Simulation summary

- Cu₃VSe₄ (100) (space group P4̄3m, No. 215): r²SCAN surface energy 0.49 J/m2
- NdScO₃ (100) (space group Pnma, No. 62): r2SCAN+U surface energy 1.36 J/m2
- HfSeS (011̄8) (space group R3m, No. 160): r2SCAN+rVV10 surface energy 0.55 J/m2
- Pb4Bi3 (space group R-3), (4-3-11) surface: r2SCAN+rVV10 surface energy 0.43 J/m2